| crystal | symmetry | theory | remark | result |
|---|---|---|---|---|
| orthorhombic CrPd2 | Fmmm | rSCAN | - | cell volume (Z = 4) 174.5 Å³ |
| α-Zr | P6_3/mmc | revTPSS | - | cell volume (2 atoms) 45.73 Å³; volume per atom 22.86 Å³ |
| tetragonal La2Ru4BP3 | P4mm | DFT (r2SCAN) | - | cell volume (Z = 1) 172.0 Å³ |
| tetragonal CTe2 | P4_2/mnm | SevenNet-0+D3(BJ) (machine-learned potential) | - | cell volume (6 atoms) 202.0 Å³ |
| MnF3 | C2/c | r2SCAN+U | - | cell volume (16 atoms) 202.9 Å³ |
| AgRhPt2Al4 | P4mm | hybrid DFT (HSE06) | - | cell volume 116.4 Å³; number of atoms in the cell 8 |
| trigonal Ti2MoWFe8 | P3m1 | DFT (PBEsol) | doubtful | cell volume 140.9 Å³; number of formula units Z 1 |
| trigonal Ba3Sn2RuO9 | P-3m1 | DFT (PBEsol) | - | cell volume 205.4 Å³; number of formula units Z 1 |
| YNbO2(TeO3)2 | Cmce | DFT (r2SCAN) | - | cell volume 1341 Å³; number of formula units Z 8; volume per atom 13.97 Å³ |
| triclinic C24H20Mn3N10O10 | P-1 | r2SCAN+rVV10 | - | cell volume 679.4 Å³; number of formula units Z 1; volume per atom 10.14 Å³ |
| orthorhombic HfTiBC | Cmcm | DFT (r2SCAN) | - | cell volume 186.4 Å³; number of atoms in the cell 16; volume per atom 11.65 Å³ |
| trigonal PbZnS2 | P3m1 | PET-OMat-S (machine-learned potential) | - | cell volume (4 atoms) 108.3 Å³; volume per atom 27.08 Å³ |